- BaAg2GeSeS3 (space group P1, #1): r2SCAN + SOC (remark: The undoped crystal's own electrons and holes change the coefficient by 10 μV/K or more up to 10¹⁸ per cm³ at 900 K, and the second set's often at heavier doping and lower temperature too. Those values hang on the gap, and on giving electrons and holes the same relaxation time. r2SCAN usually makes a gap too narrow. HSE06 gives these bands a gap of 1.46 eV) intrinsic S at T = 600 K (DOS scattering model) -39 μV/K, intrinsic S at T = 900 K (DOS scattering model) 29 μV/K
- chalcopyrite MgSiP2, native Si interstitial (Si_{i}): r2SCAN with HSE06 band edges (remark: further charges may be stable) transition level (2+/0) above Ev 0.92 eV, transition level (2+/0) below Ec 1.08 eV
- V6FeRh (space group Cmmm): r2SCAN + SOC spin magnetization 0.10 T
- Cs2TaI5Cl (space group I4mm, #107): r2SCAN+rVV10 me* (DOS) 2.2 m₀, effective density of states for electrons at T = 300 K 7.9e+19 cm^-3, energy separation to the next conduction band of the same spin 0.06 eV, hole effective mass 7.9 m₀, hole DOS effective mass 5.5 m₀, Nv at 300 K 3.3e+20 cm^-3
- Y3Ni4Sn2Si2 (space group Immm, #71): r2SCAN heat of formation -0.69 eV atom⁻¹
- InTe (space group P-6m2, #187): r2SCAN and r2SCAN+rVV10 (remark: signs depend on the cell's orientation) linear EO (Pockels) coefficient r22 3.71 pm/V
- UCoGa5 (space group P4/mmm, #123), (001) slab, terminated by half a plane of Co over 2 Ga: r2SCAN vacuum work function 4.35 eV
- Y2MgGe2 (space group P4/mbm, #127), (301) slab: PBEsol vacuum work function 3.65 eV
- Sb4Ta2O11 (space group P-1, #2): r2SCAN unit-cell edge length a 6.664 Å, cell length b 7.554 Å, unit-cell edge length c 10.09 Å, density ρ 6.819 g/cm³, average nearest-neighbor distance 1.980 Å
- CsLa2AgS4 (space group Cmcm): r2SCAN+rVV10 computed Eg 1.80 eV
- Mg2AgGa9 (space group P4/mmm, #123): r2SCAN mean atoms-in-molecules (AIM) charge on Mg 1.58 e, mean atoms-in-molecules (AIM) charge on Ag -0.17 e, mean atoms-in-molecules (AIM) charge on Ga -0.33 e
- a-Si0.62Sc0.22Al0.11Ta0.05O1.86: r2SCAN (remark: a learned potential made the glass) energy of formation (E_form) -3.073 eV atom⁻¹
- orthorhombic BaMgF4(010) with a cubic TiN(100) overlayer: r2SCAN+rVV10 shortest distance across the interface 2.20 Å, potential step due to the interface dipole 0.886 eV
- AuCd-type MoPt, +3.6% shear strain between [010] and [001]: vdW-DF3-opt2 density of states N(E) averaged over approximately EF ± 0.2 eV 0.746 states/eV per atom, average vF 3.707 10⁵ m/s, strain energy per atom 8.127 meV/atom, shear stress component 4.733 GPa
- Ca3Mg2Cu2P4 (space group P-3m1, #164): r2SCAN bulk/shear modulus ratio 1.38, longitudinal sound velocity vL 6.57 km/s, vt 3.99 km/s, average sound velocity 4.41 km/s, Debye temperature (ΘD) 486 K, minimum lattice thermal conductivity κ_min 1.1 W/m·K
- Ra5Ta4O15 (space group P-3m1, #164): r2SCAN with the gap of HSE06, with independent particles highest principal refractive index n_max (450 nm) 2.17